DFT results

| compound | space group | theory | result |
|---|---|---|---|
| Y4VP2Se | No. 10 | HSE | unit cell volume 192.1 Å³; number of formula units Z 1 |
| Li2ThCl6 | P-31m | r²SCAN | unit-cell volume 219.0 Å³; number of formula units Z 1 |
| SrCa7Mn6Ti2O20 | No. 1 | r2SCAN+U | cell volume V 466.6 Å³; number of formula units Z 1 |
| MgCu2Ga3 | No. 99 | r²SCAN | unit-cell volume 95.34 Å³; number of formula units Z 1 |
| α-Fe2O3 | No. 167 | r²SCAN | conventional cell volume (hexagonal axes) 302.1 Å³; number of formula units Z 6; volume per atom 10.07 Å³ |
| CdBi2S4 | No. 12 | GGA-PBEsol | conventional cell volume 668.7 Å³; number of formula units Z 4 |
| In2AlNSb2 | No. 119 | GGA-PBEsol | conventional cell volume 305.1 Å³; number of formula units Z 2 |
| Al3In | I4/mmm | GGA-PBE | cell volume V 153.8 Å³; number of formula units Z 2 |
| Pt10Tl2AsP | Pmmm | PET-OMat-S (machine-learned potential) | cell volume 235.6 Å³; number of atoms in the cell 14 |
| TiGeWO6 | Cmmm | r2SCANh | volume of the conventional unit cell (Z = 4) 369.4 Å³ |
| BaZnBO3F | P-6 | r²SCAN | cell volume V 95.26 Å³; number of atoms in the cell 7 |
| Ba2TlSbO6 | I4/m | LDA | volume of the unit cell (Z = 2) 288.6 Å³; volume per atom 14.43 Å³ |
| Mg2HgZnSe4 | No. 121 | r²SCAN | unit cell volume 417.0 Å³; number of formula units Z 2 |
| NiV2P2O10 | No. 14 | PBE+U | cell volume (30 atoms) 351.3 Å³; volume per atom 11.71 Å³ |
| Mg5ZnO6 | No. 12 | SevenNet-l3i5 (machine-learned potential) | unit cell volume 233.7 Å³; number of atoms in the cell 24 |
| TaWC2 | No. 166 | PET-MAD-S 1.6 (machine-learned potential) | unit cell volume (hexagonal axes) 128.4 Å³; number of formula units Z 3; volume per atom 10.70 Å³ |
| Rb2NiCo2S4 | No. 69 | r²SCAN | unit cell volume (Z = 4) 801.0 Å³ |
| Zr2V2W3 | No. 166 | GGA-PBEsol | volume of the unit cell (hexagonal axes) 341.0 Å³; number of formula units Z 3 |
| Sc3Sb2Te | No. 15 | MACE-MPA-0 (machine-learned potential) | volume of the conventional unit cell (24 atoms) 616.0 Å³ |
| Sn3GeO4 | Cm | LDA | unit cell volume 256.2 Å³; number of formula units Z 2 |
| marcasite-type CoAs2 | - | GGA-PBE | volume of the unit cell 94.34 Å³; number of formula units Z 2 |
| SnSi7 | I-42m | LDA | unit cell volume 342.3 Å³; number of formula units Z 2; volume per atom 21.39 Å³ |
| Y2Zn2In | No. 127 | r²SCAN | unit-cell volume (10 atoms) 226.8 Å³ |
| CNH6F | No. 160 | HSE06+D3 | volume of the conventional unit cell (hexagonal axes, Z = 3) 220.5 Å³; volume per atom 8.165 Å³ |
| tetragonal Fe2As | P4/nmm | GGA-PBE | unit cell volume (Z = 2) 77.90 Å³ |
| BaAl2O4 | P6322 | r²SCAN | volume of the conventional unit cell (Z = 2) 208.6 Å³ |
| Pt2Al | Fm-3m | GGA-PBE | volume of the conventional unit cell (Z = 4) 197.5 Å³ |
| YLuCu2Te4 | No. 10 | GGA-PBEsol | unit cell volume (8 atoms) 211.1 Å³ |
| LaPd6Si3 | No. 14 | r²SCAN | cell volume (Z = 4) 662.4 Å³ |
| WPt4Ag3 | No. 139 | r²SCAN | conventional cell volume 255.8 Å³; number of atoms in the cell 16 |
| Ga5N2As3 | No. 160 | GGA-PBEsol | volume of the unit cell (hexagonal axes) 536.7 Å³; number of atoms in the cell 30 |
| MgAu2Sn | No. 6 | r²SCAN | unit cell volume (Z = 1) 80.70 Å³ |